Computed values

compound  space group  case  theory  mid-gap defect formation energy in the most favourable chemical-potential limit [eV]
Bi₁₄O₂₀(SO₄)  Cm, #8  Pb atom occupying a Bi lattice site  the study of a defect (r2SCAN, against HSE06's band edges)  0.06